Calculated properties

Calculations on MgZn2N2 [P-3m1] with PET-OMat-S+D3(BJ) (machine-learned potential) yield a unit cell volume of 54.20 Å³ and a number of atoms in the cell of 5.

Calculations on tetragonal Cs2NaInBr5Cl [No. 107] with DFT-LDA yield a unit cell volume of 626.6 Å³ and a number of atoms in the cell of 20.

Calculations on orthorhombic La2CoN3 (lanthanum cobalt nitride) [No. 71] with HSE06 hybrid DFT yield a unit cell volume of 175.7 Å³, a number of atoms in the cell of 12 and a volume per atom of 14.64 Å³.

Calculations on rhombohedral Ag2Te2Se [No. 166] with r2SCAN+rVV10 yield a unit cell volume (hexagonal axes, Z = 3) of 387.3 Å³.

With r2SCAN+rVV10, we obtain for monoclinic Sn4Sb3 (tin antimonide) [No. 12] a unit cell volume of 402.2 Å³ and a number of atoms in the cell of 14.

With r2SCAN+rVV10, we obtain for orthorhombic Ba2MnNpS5 (barium manganese neptunium sulfide) [No. 36] a unit cell volume of 941.0 Å³, a number of atoms in the cell of 36 and a volume per atom of 26.14 Å³.

With SevenNet-0 (machine-learned potential), we obtain for rhombohedral NaAsCO [No. 160] (remark: doubtful: it relaxed to a cell whose proportions differ from the given one's by over 8%) a unit cell volume (hexagonal axes, 12 atoms) of 436.7 Å³.

With r2SCAN meta-GGA, we obtain for hexagonal Zr5Tl3Sn intermetallic [No. 193] a unit cell volume (18 atoms) of 410.2 Å³.